Computed values

Calculations on a two-dimensional structure of Ga1 In1 S1 Se1 (R3m, No. 160) (3 layers thick) with LDA (remark: doubtful) yield a surface electron affinity of 4.1 eV.
Calculations on a sheet of WSeTe (-1.2% biaxial strain in its plane) with GGA-PBE yield an electron affinity of 3.4 eV.
With HSE06@PBE, we obtain for a (11-20)-oriented film of Cd1 Te2 Zn1 (parent-cubic {110} orientation, thickness of about 9 Å, with replacement of the outermost tellurium by sulfur) an electron affinity of 3.7 eV.
With LDA, we obtain for 2H-SiC (11-20) (P6_3mc, No. 186) (6.2 Å thick hydrogen-passivated film) a surface electron affinity of 2.1 eV.